First-principles data

[r2SCAN+U] Am2TaVO6 (P2_1/c, no. 14): absolute local spin moment on Am including SOC = 5.61 Bohr magnetons, absolute local spin moment on V including SOC = 2.12 Bohr magnetons, net μ_spin (SOC) = 9.69 μB per formula unit
[r2SCAN+U] K2PtNp3O12 (R-3m, no. 166): absolute local spin moment on Np including SOC = 0.96 Bohr magnetons, net μ_spin (SOC) = 0.95 μB per formula unit
[r2SCAN+U+rVV10] Tl2MnAcCl8 (P-1, no. 2): absolute local spin moment on Mn including SOC = 3.72 Bohr magnetons
[r2SCAN+U] AlTaVO6 (P4_2nm, no. 102): absolute local spin moment on V including SOC = 0.82 Bohr magnetons
[DFT-r2SCAN] Mn2Pd8Pt (C2/m, no. 12): absolute local spin moment on Mn including SOC = 4.13 Bohr magnetons
[r2SCAN+U] CaCuW2O8 (P-1, no. 2): absolute local spin moment on Cu including SOC = 0.70 Bohr magnetons
[r2SCAN+U] Ca2WMoO6 (P2_1/c, no. 14): absolute local spin moment on W including SOC = 0.41 Bohr magnetons, absolute local spin moment on Mo including SOC = 1.66 Bohr magnetons
[r2SCAN+U] TlIn2NpBr6 (R3): absolute local spin moment on Np including SOC = 3.64 Bohr magnetons, net μ_spin (SOC) = 3.88 μB per formula unit
[r2SCAN+U] AmVSiO5 (P-1, no. 2): absolute local spin moment on Am including SOC = 5.21 Bohr magnetons, absolute local spin moment on V including SOC = 1.43 Bohr magnetons
[r2SCAN+rVV10] Sr2EuTe3 (P-3m1): absolute local spin moment on Eu including SOC = 6.88 Bohr magnetons, net μ_spin (SOC) = 6.98 μB per formula unit
[DFT-r2SCAN] Ti2Co2Pt2ZnAl (P-4m2, no. 115): absolute local spin moment on Co including SOC = 1.66 Bohr magnetons
[DFT-r2SCAN] AgRhTeO6 (P-31c, no. 163): absolute local spin moment on Rh including SOC = 0.47 Bohr magnetons